Calculated properties

- ScAlSiO in R-3m, no. 166: LDA volume of the conventional unit cell (hexagonal axes, Z = 6) 366.0 Å³
- KSnS₃ in P-1, no. 2: GGA-PBEsol unit-cell volume 272.1 Å³, number of atoms in the cell 10
- Si3GeSn2 in P3m1: HSE cell volume V (6 atoms) 151.0 Å³
- spinel magnesium gallate: r²SCAN unit cell volume 581.8 Å³, number of formula units Z 8
- Sc2RhIn in Fm-3m: r²SCAN+rVV10 unit-cell volume 306.2 Å³, number of atoms in the cell 16
- BaIn₂Se₂Te₂ in Cccm, no. 66: vdW-DF3-opt1 cell volume (28 atoms) 954.6 Å³
- NaBiS2 in R-3m: PET-OMat-S (machine-learned potential) volume of the conventional unit cell (hexagonal axes) 292.9 Å³, number of atoms in the cell 12, volume per atom 24.41 Å³
- MgZnSe2 in Pmn21: r²SCAN+rVV10 volume of the conventional unit cell (8 atoms) 193.5 Å³
- TaPt₃Cu in C2/c, no. 15: r²SCAN volume of the unit cell 299.6 Å³, number of atoms in the cell 20
- NiAg6 in R-3m: r²SCAN unit-cell volume (hexagonal axes, 21 atoms) 344.6 Å³
- In₄GaAlP₆ in P3m1, no. 156: GGA-PBEsol unit cell volume 283.7 Å³, number of atoms in the cell 12
- MgPbO₂ in P4mm, no. 99: r²SCAN+rVV10 unit cell volume (4 atoms) 68.69 Å³